First-principles data

At the r2SCAN level, orthorhombic Mg2CuSi (No. 38) shows an energy above the ground-state hull of 143 meV per atom, an E_coh of 3.08 eV/atom, a DOS at the Fermi level of 0.29 per eV per atom, a bare Sommerfeld coefficient of 2.76 mJ/(mol K²) and a theoretical density of 3.46 g/cm3.

According to r2SCAN, rhombohedral KSb(PO4)2 (No. 148) has a constant-volume heat capacity at 50 K of 38 J/(mol K), a constant-volume heat capacity at 100 K of 88 J/(mol K), a constant-volume heat capacity at 200 K of 156 J/(mol K), a constant-volume heat capacity at 298 K of 198 J/(mol K), a constant-volume heat capacity at 600 K of 259 J/(mol K) and a constant-volume heat capacity at 1000 K of 283 J/(mol K).

According to r2SCAN, tetragonal NbPd2Cu (No. 139) has an energy above the ground-state hull of 40 meV per atom, an E_coh of 4.92 eV/atom, a DOS at the Fermi level of 0.51 per eV per atom, a bare Sommerfeld coefficient of 4.84 mJ/(mol K²) and a theoretical density of 10.5 g/cm3.

According to PBEsol+DMFT, cubic Sc6TaNbO2 (No. 225) has a Sommerfeld coefficient γ of 38.20 mJ/(mol K²).

At the r2SCAN level, monoclinic Y3Sc4 (No. 12) shows an energy above the ground-state hull of 104 meV per atom, an E_coh of 3.96 eV/atom, a DOS at the Fermi level of 1.07 per eV per atom, a bare Sommerfeld coefficient of 17.64 mJ/(mol K²) and a theoretical density of 3.69 g/cm3.

According to r2SCAN, tetragonal ZrTaPd14 (No. 123) has an energy above the ground-state hull of 41 meV per atom, an E_coh of 4.82 eV/atom, a DOS at the Fermi level of 0.80 per eV per atom, a bare Sommerfeld coefficient of 30.4 mJ/(mol K²), a theoretical density of 11.95 g/cm3 and a DFT+SOC formation energy of -0.379 eV/atom.

According to r2SCAN, Cu6Sn5 with Pt substituted for 1 of the 12 Cu atoms has a volumetric change from elements to compound of -6.01 %, an enthalpy of formation of -0.1004 eV/atom and an energy relative to the lowest-energy decomposition products of 0.0085 eV/atom.

When CaH2 (Pnma) is measured, the heat capacity is 41 J/(mol K) (298.15 K) and the standard entropy is 41.4 J/(mol K) (298.15 K). According to PET-OMAD-S (machine-learned potential), CaH2 (Fm-3m) has a frequency of the lowest Γ-point optical mode (negative values denote imaginary frequencies) of 724.0 cm⁻¹, a linear CTE α_avg (300 K) of 16.81 ppm/K, a heat-capacity-weighted average of the mode Grüneisen parameters at 300 K of 1.384, a C_p at 300 K of 39.00 J/(mol K) and a S at 298.15 K of 36.03 J/(mol K).